Computed values

| compound | symmetry | case | method | result |
|---|---|---|---|---|
| Ti2Hf2O | P4/mmm | - | DFT (PBEsol) | lowest zone-centre optic mode frequency (negative when imaginary) 126.3 1/cm |
| Pt4NbV3 | I4/mmm | on the lattice of Co4NbV3 | SevenNet-0 (machine-learned potential) | lowest zone-centre optic mode frequency (negative when imaginary) -99.23 1/cm |
| PdV2CaO8 | P-3 | - | PET-MAD-S 1.6 (machine-learned potential) | lowest zone-centre optic mode frequency (negative when imaginary) -30.68 1/cm |
| ε-Cu3Sn | Pmmn | -3.6% biaxial strain in the (010) plane, other dimensions held | MACE-MPA-0 (machine-learned potential) | lowest zone-centre optic mode frequency (negative when imaginary) 104.2 1/cm |
| InGaAlSb3 | Cm | +1.5% uniaxial strain along [001] | SevenNet-0 (machine-learned potential) | lowest zone-centre optic mode frequency (negative when imaginary) 48.70 1/cm |
| AlNaAsH | P63mc | under 3 GPa pressure | DFT (r2SCAN) | lowest zone-centre optic mode frequency (negative when imaginary) 71.24 1/cm; mean high-frequency relative permittivity 5.851; isotropically averaged refractive index n(λ → ∞) 2.419; linear birefringence (e-ray index minus o-ray index) -0.421 |
| Li2SnGeS4 | I-42m | - | DFT (PBEsol) | lowest zone-centre optic mode frequency (negative when imaginary) -64.93 1/cm; mean high-frequency relative permittivity 9.222; isotropically averaged refractive index n(λ → ∞) 3.037 |
| Cs2RbSbF6 | Fm-3m | - | DFT (PBEsol) | lowest zone-centre optic mode frequency (negative when imaginary) -74.25 1/cm; mean high-frequency relative permittivity 2.471; isotropically averaged refractive index n(λ → ∞) 1.572; linear birefringence (e-ray index minus o-ray index) 0.000 |